Computed values

crystal  space group  theory  remark  net magnetic moment μ [μB per atom]
monoclinic BNO4  P21  r²SCAN+rVV10  -  0.00
cubic LiBa2TiO6  Fm-3m  PBEsol  doubtful: two programs disagree under PBEsol  0.30
CrBi3As  C2/m  r²SCAN+rVV10  -  0.00
rhombohedral Pb2TiO3(TeO3)  R3  HSE06  -  0.00
tetragonal Sr2MnNbO6  I4/m  LDA  -  0.40
trigonal BaGd2Se3  P-3m1  PBEsol  not the ground state  2.27
monoclinic Nd4Cu2O7  C2/m  r²SCAN+U  4f moments left out  0.00
orthorhombic Co2Ag3Cu3  Amm2  PBEsol  -  0.39